DFT results

We ran r²SCAN on ilmenite NaBiO3 (R-3) and found that its conduction-band effective mass is 0.41 m_0.

We ran r²SCAN+rVV10 on SrLaAgTe3 (Pnma) and found that its volume per atom is 31.7 Å³ per atom.

When Cd3MgTe4 (Pmm2, orthorhombic) is calculated with r²SCAN, the softest optical mode frequency at q = 0 (negative if unstable) is 33.77 cm⁻¹.

When LaAlO3(11−20) (rhombohedral perovskite type) covered by Cu3Au(111) is calculated with r²SCAN+rVV10 (remark: this method failed a lab check: a work of adhesion's change between two substrates), the interfacial cleavage energy is 1.11 J m⁻², the adhesion energy Wad (capped at twice the metal's surface energy) is 1.11 J m⁻² and the Young–Dupré contact angle is 108 deg.

We ran r²SCAN on AlAuV6 (Pm-3, cubic) and found that its 3d orbital population per V atom (occupied states) is 4.0, its barycentre of the filled part of the V 3d band referenced to the Fermi energy is -1.50 eV, its 5d orbital population per Au atom (occupied states) is 9.4, its barycentre of the filled part of the Au 5d band referenced to the Fermi energy is -6.02 eV, its 3p orbital population per Al atom (occupied states) is 2.7 and its barycentre of the filled part of the Al 3p band referenced to the Fermi energy is -2.78 eV.

We ran r²SCAN on RbOH·H2O (Cmc21, orthorhombic) and found that its conduction-band effective mass is 0.46 m_0.

We ran r²SCAN + SOC on Ag2ZnSnTe4 (I-4) (remark: The undoped crystal's own electrons and holes change the coefficient by 10 μV/K or more up to 10¹⁹ per cm³ at 600 K and up to 10¹⁹ at 900 K, and the second set's often at heavier doping and lower temperature too. Those values, of which some even have their sign reversed, hang on the gap, and on giving electrons and holes the same relaxation time. r2SCAN usually makes a gap too narrow. HSE06 gives these bands a gap of 0.69 eV) and found that its S_undoped(300 K) with DOS scattering is -458 uV/K, its S_undoped(600 K) with DOS scattering is -233 uV/K and its S_undoped(900 K) with DOS scattering is -156 uV/K.

When hole carriers in FePtSb2Zr2 (I-42d, tetragonal) is calculated with HSE06 + SOC, the 300 K Seebeck coefficient when doped to 1e+18 carriers per cubic centimeter is 673 uV/K, the 300 K Seebeck coefficient when doped to 1e+19 carriers per cubic centimeter is 475 uV/K, the 300 K Seebeck coefficient when doped to 1e+20 carriers per cubic centimeter is 278 uV/K and the 300 K Seebeck coefficient when doped to 1e+21 carriers per cubic centimeter is 109 uV/K.